First-principles data

Al1 Fe1 Ge1 (space group P4/nmm)
functional: PET-OMat-S (machine-learned potential)
lowest optical phonon at the zone centre (negative if imaginary): 149.5 cm⁻¹